| Compound | Space group | Method | Remark | Result |
|---|---|---|---|---|
| blythite (Mn5Si3O12) | - | revPBE+D3 | D3 may have made this false | unit-cell volume 1658 Å³; number of formula units Z 8 |
| cubic Li2AuGe | No. 216 | GGA-PBEsol | - | unit-cell volume (Z = 4) 235.1 Å³ |
| monoclinic CuGaSeTe | No. 9 | GGA-PBEsol | - | unit-cell volume (Z = 4) 386.4 Å³ |
| trigonal BeCdZnTe3 | No. 156 | SevenNet-0+D3(BJ) (machine-learned potential) | - | unit-cell volume (Z = 1) 167.3 Å³ |
| cubic Zr3GaC | No. 221 | HSE | - | unit-cell volume (Z = 1) 90.15 Å³ |
| cubic HfAuCuZn | No. 216 | PET-OMat-S (machine-learned potential) | - | unit-cell volume 261.8 Å³; number of atoms in the cell 16; volume per atom 16.37 Å³ |
| triclinic C10H18Br2N4S2Sn | No. 2 | rVV10 | - | unit-cell volume 416.6 Å³; number of formula units Z 1; volume per atom 11.26 Å³ |
| Sc3RhNi2SiGe2 | Amm2 | PET-OMat-S (machine-learned potential) | - | unit-cell volume 282.0 Å³; number of atoms in the cell 18 |
| rhombohedral KLi2P | No. 166 | GGA-PBEsol | - | unit-cell volume (hexagonal axes, Z = 3) 259.1 Å³ |
| orthorhombic NiCu3 | No. 59 | r²SCAN | - | unit-cell volume 89.18 Å³; number of formula units Z 2; volume per atom 11.15 Å³ |
| orthorhombic Ga2P2HF | No. 31 | r2SCAN+rVV10 | - | unit-cell volume (Z = 2) 212.5 Å³ |
| cubic AlB3N4 | No. 215 | MACE-MPA-0 (machine-learned potential) | - | unit-cell volume 56.41 Å³; number of formula units Z 1 |